Calculated properties

formula; symmetry; theory; result
Ni; I4/mmm; DFT (PBE); "cell volume 21.75 Å³; number of atoms in the cell 2"
SnSi7; P-43m; revPBE; "cell volume 179.6 Å³; number of atoms in the cell 8"
Ni4Ru3Al; Pmmm; DFT (r2SCAN); cell volume (8 atoms) 96.11 Å³
HgBeSiS4; I-4; r2SCAN+rVV10; "cell volume 280.1 Å³; number of atoms in the cell 14"
CuFeO(OH)F2; P1; r2SCAN+U+rVV10; "cell volume (7 atoms) 66.15 Å³; volume per atom 9.450 Å³"
ScSiNO2; Imma; DFT (r2SCAN); "cell volume 177.4 Å³; number of atoms in the cell 20"
Cu2FeSn; Amm2; SevenNet-0 (machine-learned potential); "cell volume 226.6 Å³; number of formula units Z 4; volume per atom 14.16 Å³"
YGG (Y3Ga5O12); -; BLYP; "cell volume 1968 Å³; number of formula units Z 8"
SrZn2Sb2; P-3m1; DFT (r2SCAN); "cell volume (5 atoms) 136.1 Å³; volume per atom 27.21 Å³"
CsKNa2Te2; P4mm; PET-OMat-S (machine-learned potential); "cell volume 234.2 Å³; number of formula units Z 1; volume per atom 39.03 Å³"
CoPt; R3m; MEAM (force field); "cell volume (hexagonal axes) 322.7 Å³; number of atoms in the cell 24"
orthorhombic NiGe; -; DFT (PBEsol); "cell volume 105.0 Å³; number of formula units Z 4"
ScZr4; I4/m; hybrid DFT (HSE06); "cell volume 234.7 Å³; number of atoms in the cell 10; volume per atom 23.47 Å³"
NbN; Fm-3m; rVV10; "cell volume (8 atoms) 88.60 Å³; volume per atom 11.08 Å³"
In2TeS; Ima2; HISS; "cell volume 475.2 Å³; number of formula units Z 4"
Ni4TiGeO8; Immm; r2SCAN+U; "cell volume 291.2 Å³; number of formula units Z 2"